Crystal; Space group; Functional; Result
siderite (FeCO₃); -; r2SCAN+rVV10; "conventional cell volume (hexagonal axes) 285.9 Å³; number of atoms in the cell 30; volume per atom 9.530 Å³"
ZrFe₂Si₂; I4/mmm, no. 139; r²SCAN; "cell volume 142.7 Å³; number of formula units Z 2; volume per atom 14.27 Å³"
BaIrCoB₂; I4̄m2, no. 119; HSEsol; unit-cell volume (Z = 2) 160.5 Å³
Si5C; P3m1; optPBE-vdW; "volume of the unit cell 103.2 Å³; number of formula units Z 1"